When Gd4Ni2PtC5 (C2/m) is calculated with PBE+U, the conventional cell volume is 381.1 Å³ and the number of formula units Z is 2.
When zeta-Nb4C3 is calculated with PBEsol, the conventional cell volume (hexagonal axes) is 256.6 Å³ and the number of formula units Z is 3.
When Al5AsP3Sb (Cm) is calculated with r2SCAN, the conventional cell volume is 450.4 Å³ and the number of atoms in the cell is 20.
We ran PBEsol on HfCo6Ge4Si2 (P-6m2) and found that its conventional cell volume is 161.4 Å³ and its number of formula units Z is 1.
We ran r²SCAN+rVV10 on Sr4TeSe3 (P2/c) and found that its conventional cell volume is 512.5 Å³ and its number of formula units Z is 2.
We ran PBEsol on CdAl2 (P-3m1) and found that its conventional cell volume (3 atoms) is 54.37 Å³.
When Ca3Au9Sn2 (C2/m) is calculated with r2SCAN, the conventional cell volume (28 atoms) is 609.4 Å³.
When YHSeS (Pm) is calculated with MACE-MPA-0+D3(BJ) (machine-learned potential), the conventional cell volume is 178.2 Å³ and the number of atoms in the cell is 8.
When HfCo6P4 (P-6m2) is calculated with r2SCAN, the conventional cell volume (11 atoms) is 124.7 Å³ and the volume per atom is 11.34 Å³.
When Mg2PbSe2S (C2/m) is calculated with HSE06, the conventional cell volume is 267.5 Å³ and the number of atoms in the cell is 12.
We ran r2SCAN on PtGeTe (P213) and found that its conventional cell volume is 249.6 Å³ and its number of atoms in the cell is 12.
We ran r2SCAN on ZrPdAl2 (Cmcm) and found that its conventional cell volume is 272.6 Å³ and its number of formula units Z is 4.
When CaPdBi (F-43m) is calculated with PBE, the conventional cell volume (Z = 4) is 316.4 Å³.
When KScHf2O6 (Imm2) is calculated with SevenNet-0 (machine-learned potential), the conventional cell volume (Z = 2) is 258.5 Å³.
When Cu2CdSiS4 (I-42m) is calculated with PET-OMAD-S (machine-learned potential), the conventional cell volume (16 atoms) is 298.3 Å³.
When Co2GeSi (P4/mmm) is calculated with AM05, the conventional cell volume (4 atoms) is 44.73 Å³ and the volume per atom is 11.18 Å³.